First-principles data

According to DFT-r2SCAN, MgZr3N4 (I4/mmm) has a field gradient Vzz (Mg) of 0.11 ×10²¹ V/m², a field gradient's asymmetry (Mg) of 0.00, a quadrupole coupling size (Mg) of 0.516 MHz and a highest NQR line (Mg) of 0.155 MHz.
At the DFT-r2SCAN level, Sr2CaTaO6 (No. 14) shows a field gradient Vzz (Sr) of -3.96 ×10²¹ V/m², a field gradient's asymmetry (Sr) of 0.16, a quadrupole coupling size (Sr) of 29.2 MHz, a highest NQR line (Sr) of 4.86 MHz, a field gradient Vzz (Ca) of -1.28 ×10²¹ V/m² and a field gradient's asymmetry (Ca) of 0.66.
At the r2SCAN+rVV10 level, Gd2TeSe2 (No. 71) shows a field gradient Vzz (Gd) of 1.74 ×10²¹ V/m², a field gradient's asymmetry (Gd) of 0.62, a quadrupole coupling size (Gd) of 53.4 MHz, a highest NQR line (Gd) of 28.3 MHz, a field gradient Vzz (Te) of -6.51 ×10²¹ V/m² and a field gradient's asymmetry (Te) of 0.66.
At the DFT-r2SCAN level, antiperovskite Sc3InC (No. 221) shows a field gradient Vzz (Sc) of -10.1 ×10²¹ V/m², a field gradient's asymmetry (Sc) of 0.00, a quadrupole coupling size (Sc) of 53.7 MHz, a highest NQR line (Sc) of 11.5 MHz, a field gradient Vzz (In) of 0.00 ×10²¹ V/m² and a field gradient Vzz (C) of 0.00 ×10²¹ V/m².
At the DFT-r2SCAN level, Y2Pt4P3 (I-4m2) shows a field gradient Vzz (Y) of -1.48 ×10²¹ V/m² and a field gradient's asymmetry (Y) of 0.89.
At the r2SCAN+U level, MnH2P2O7 (C2/c) shows a field gradient Vzz (Mn) of 5.53 ×10²¹ V/m², a field gradient's asymmetry (Mn) of 0.75, a quadrupole coupling size (Mn) of 44.1 MHz, a highest NQR line (Mn) of 12.2 MHz, a field gradient Vzz (H) of 2.40 ×10²¹ V/m² and a field gradient's asymmetry (H) of 0.13.
According to DFT-r2SCAN, Ta5VSn2 (No. 115) has a field gradient Vzz (V) of -3.35 ×10²¹ V/m², a field gradient's asymmetry (V) of 0.00, a quadrupole coupling size (V) of 4.21 MHz, a highest NQR line (V) of 0.903 MHz, a field gradient Vzz (Sn) of 1.91 ×10²¹ V/m² and a field gradient's asymmetry (Sn) of 0.45.
According to DFT-r2SCAN, Ag2AuAl (No. 129) has a field gradient Vzz (Al) of -0.10 ×10²¹ V/m², a field gradient's asymmetry (Al) of 0.00, a quadrupole coupling size (Al) of 0.368 MHz and a highest NQR line (Al) of 0.110 MHz.
At the DFT-r2SCAN level, Zr3Co2Ru (No. 123) shows a field gradient Vzz (Co) of 0.00 ×10²¹ V/m², a field gradient Vzz (Ru) of -0.21 ×10²¹ V/m², a field gradient's asymmetry (Ru) of 0.00, a quadrupole coupling size (Ru) of 2.37 MHz and a highest NQR line (Ru) of 0.710 MHz.
According to r2SCAN+rVV10, cadmium selenide (No. 223) has a field gradient Vzz (Cd) of -6.72 ×10²¹ V/m², a field gradient's asymmetry (Cd) of 0.00, a field gradient Vzz (Se) of 1.86 ×10²¹ V/m² and a field gradient's asymmetry (Se) of 0.00.
At the DFT-r2SCAN level, BaSrAl4 (F-43m) shows a field gradient Vzz (Ba) of 0.00 ×10²¹ V/m², a field gradient Vzz (Sr) of 0.00 ×10²¹ V/m², a field gradient Vzz (Al) of 0.92 ×10²¹ V/m², a field gradient's asymmetry (Al) of 0.00, a quadrupole coupling size (Al) of 3.25 MHz and a highest NQR line (Al) of 0.974 MHz.
According to r2SCAN+rVV10, CsCeHgBr6 (No. 149) has a field gradient Vzz (Cs) of -2.70 ×10²¹ V/m², a field gradient's asymmetry (Cs) of 0.00, a quadrupole coupling size (Cs) of 0.224 MHz, a highest NQR line (Cs) of 0.048 MHz, a field gradient Vzz (Br) of 14.6 ×10²¹ V/m² and a field gradient's asymmetry (Br) of 0.69.
According to DFT-r2SCAN, ScBC (No. 71) has a field gradient Vzz (Sc) of -0.81 ×10²¹ V/m², a field gradient's asymmetry (Sc) of 0.77, a quadrupole coupling size (Sc) of 4.30 MHz, a highest NQR line (Sc) of 0.863 MHz, a field gradient Vzz (B) of 0.42 ×10²¹ V/m² and a field gradient's asymmetry (B) of 0.30.
At the DFT-r2SCAN level, MgNiZn4 (No. 51) shows a field gradient Vzz (Mg) of -0.66 ×10²¹ V/m², a field gradient's asymmetry (Mg) of 1, a quadrupole coupling size (Mg) of 3.17 MHz, a highest NQR line (Mg) of 0.838 MHz, a field gradient Vzz (Ni) of -0.84 ×10²¹ V/m² and a field gradient's asymmetry (Ni) of 0.92.
At the DFT-r2SCAN level, Cs2Mo15S19 (No. 167) shows a field gradient Vzz (Cs) of -1.80 ×10²¹ V/m², a field gradient's asymmetry (Cs) of 0.02, a quadrupole coupling size (Cs) of 0.149 MHz and a highest NQR line (Cs) of 0.032 MHz.
At the DFT-r2SCAN level, Ra2InNbO6 (Fm-3m) shows a field gradient Vzz (Ra) of 0.00 ×10²¹ V/m², a field gradient Vzz (In) of 0.00 ×10²¹ V/m², a field gradient Vzz (Nb) of 0.00 ×10²¹ V/m², a field gradient Vzz (O) of 4.30 ×10²¹ V/m², a field gradient's asymmetry (O) of 0.00 and a quadrupole coupling size (O) of 2.66 MHz.
According to r2SCAN+rVV10, Ba6AsP2 (No. 12) has a field gradient Vzz (As) of 3.39 ×10²¹ V/m², a field gradient's asymmetry (As) of 0.05, a quadrupole coupling size (As) of 25.5 MHz, a highest NQR line (As) of 12.8 MHz, a field gradient Vzz (P) of 1.19 ×10²¹ V/m² and a field gradient's asymmetry (P) of 0.18.
According to DFT-r2SCAN, YScNiRu (P4mm) has a field gradient Vzz (Ni) of -1.49 ×10²¹ V/m², a field gradient's asymmetry (Ni) of 0.00, a quadrupole coupling size (Ni) of 5.84 MHz, a highest NQR line (Ni) of 2.92 MHz, a field gradient Vzz (Ru) of 2.55 ×10²¹ V/m² and a field gradient's asymmetry (Ru) of 0.00.
At the r2SCAN+rVV10 level, Rb2ThBr4Cl2 (No. 12) shows a field gradient Vzz (Cl) of -1.02 ×10²¹ V/m², a field gradient's asymmetry (Cl) of 0.44, a quadrupole coupling size (Cl) of 2.02 MHz and a highest NQR line (Cl) of 1.04 MHz.
According to r2SCAN+U, CaNi3(CO3)4 (No. 155) has a field gradient Vzz (Ca) of -1.93 ×10²¹ V/m², a field gradient's asymmetry (Ca) of 0.00, a quadrupole coupling size (Ca) of 1.91 MHz, a highest NQR line (Ca) of 0.409 MHz, a field gradient Vzz (Ni) of 0.69 ×10²¹ V/m² and a field gradient's asymmetry (Ni) of 0.07.
According to DFT-r2SCAN, Ir3PdGa4 (No. 123) has a field gradient Vzz (Ga) of -2.06 ×10²¹ V/m², a field gradient's asymmetry (Ga) of 0.60, a quadrupole coupling size (Ga) of 8.52 MHz and a highest NQR line (Ga) of 4.50 MHz.
According to DFT-r2SCAN, V3RuRh2 (No. 65) has a field gradient Vzz (Ru) of 5.20 ×10²¹ V/m², a field gradient's asymmetry (Ru) of 0.07, a quadrupole coupling size (Ru) of 57.8 MHz and a highest NQR line (Ru) of 17.3 MHz.
According to DFT-r2SCAN, Ba2RhF8 (No. 12) has a field gradient Vzz (Ba) of 13.8 ×10²¹ V/m², a field gradient's asymmetry (Ba) of 0.17, a quadrupole coupling size (Ba) of 78.5 MHz, a highest NQR line (Ba) of 39.4 MHz, a field gradient Vzz (Rh) of -21.4 ×10²¹ V/m² and a field gradient's asymmetry (Rh) of 0.44.
According to DFT-r2SCAN, Ti2V4C3S3 (C2/c) has a field gradient Vzz (Ti) of -0.29 ×10²¹ V/m², a field gradient's asymmetry (Ti) of 0.21, a quadrupole coupling size (Ti) of 1.73 MHz and a highest NQR line (Ti) of 0.368 MHz.
According to DFT-r2SCAN, ScPd2Sb (I4/mmm) has a field gradient Vzz (Sc) of 0.97 ×10²¹ V/m², a field gradient's asymmetry (Sc) of 0.00, a quadrupole coupling size (Sc) of 5.18 MHz, a highest NQR line (Sc) of 1.11 MHz, a field gradient Vzz (Pd) of 2.16 ×10²¹ V/m² and a field gradient's asymmetry (Pd) of 0.00.
At the DFT-r2SCAN level, ZrCoBN (No. 129) shows a field gradient Vzz (Zr) of -9.75 ×10²¹ V/m², a field gradient's asymmetry (Zr) of 0.00, a quadrupole coupling size (Zr) of 41.5 MHz, a highest NQR line (Zr) of 12.4 MHz, a field gradient Vzz (Co) of 5.17 ×10²¹ V/m² and a field gradient's asymmetry (Co) of 0.00.
According to DFT-r2SCAN, LiBa3Ir2O9 (No. 194) has a field gradient Vzz (Li) of 0.025 ×10²¹ V/m², a quadrupole coupling size (Li) of 0.024 MHz and a highest NQR line (Li) of 0.012 MHz.
At the DFT-r2SCAN level, LaNiIn5 (No. 123) shows a field gradient Vzz (La) of 2.25 ×10²¹ V/m², a field gradient's asymmetry (La) of 0.00, a quadrupole coupling size (La) of 11.2 MHz, a highest NQR line (La) of 2.41 MHz, a field gradient Vzz (Ni) of -0.95 ×10²¹ V/m² and a field gradient's asymmetry (Ni) of 0.00.
According to r2SCAN+rVV10, C8H12Cl4N4Sn (No. 14) has a field gradient Vzz (Sn) of -52.8 ×10²¹ V/m² and a field gradient's asymmetry (Sn) of 0.09.
At the DFT-r2SCAN level, YSc2MgAu4 (No. 166) shows a field gradient Vzz (Mg) of -0.40 ×10²¹ V/m², a field gradient's asymmetry (Mg) of 0.00, a quadrupole coupling size (Mg) of 1.91 MHz and a highest NQR line (Mg) of 0.572 MHz.
According to DFT-r2SCAN, Sr2MnInS5 (No. 36) has a field gradient Vzz (Mn) of -4.01 ×10²¹ V/m², a field gradient's asymmetry (Mn) of 0.91, a quadrupole coupling size (Mn) of 32.0 MHz, a highest NQR line (Mn) of 8.58 MHz, a field gradient Vzz (In) of 11.7 ×10²¹ V/m² and a field gradient's asymmetry (In) of 0.80.
According to DFT-r2SCAN, Fe7Ga (No. 139) has a field gradient Vzz (Ga) of 0.73 ×10²¹ V/m², a field gradient's asymmetry (Ga) of 0.00, a quadrupole coupling size (Ga) of 3.03 MHz and a highest NQR line (Ga) of 1.52 MHz.